Computed values

formula, space group, functional, remark, result
BaAg2GeTe3S, No. 1, r2SCAN + SOC, "The undoped crystal's own electrons and holes change the coefficient by 10 μV/K or more up to 10¹⁹ per cm³ at 600 K and up to 10¹⁹ at 900 K, and the second set's often at heavier doping and lower temperature too. Those values, of which some even have their sign reversed, hang on the gap, and on giving electrons and holes the same relaxation time. r2SCAN usually makes a gap too narrow. HSE06 gives these bands a gap of 0.65 eV", "σ3/τ (undoped, 300 K) 0.0056 ×10¹⁸ per Ω m s; σ3/τ (undoped, 600 K) 0.18 ×10¹⁸ per Ω m s; σ3/τ (undoped, 900 K) 0.72 ×10¹⁸ per Ω m s"
Ba5Sb2O2, P4/mmm, HSE06 + SOC, -, relaxation-time-normalized electrical conductivity of the undoped crystal at 600 K 0.0031 ×10¹⁸ per Ω m s; relaxation-time-normalized electrical conductivity of the undoped crystal at 900 K 0.053 ×10¹⁸ per Ω m s
AgCu2PSe4, No. 121, HSE06 + SOC, -, "intrinsic a-axis conductivity per unit relaxation time (σa/τ) at T = 600 K 2.1e-05 ×10¹⁸ per Ω m s; intrinsic a-axis conductivity per unit relaxation time (σa/τ) at T = 900 K 0.0026 ×10¹⁸ per Ω m s; conductivity-to-relaxation-time ratio (undoped, c direction, 600 K) 2.4e-05 ×10¹⁸ per Ω m s; conductivity-to-relaxation-time ratio (undoped, c direction, 900 K) 0.0025 ×10¹⁸ per Ω m s"
CaMg2P2, No. 164, r2SCAN + SOC, -, "intrinsic a-axis conductivity per unit relaxation time (σa/τ) at T = 900 K 0.00023 ×10¹⁸ per Ω m s; conductivity-to-relaxation-time ratio (undoped, c direction, 900 K) 0.00015 ×10¹⁸ per Ω m s"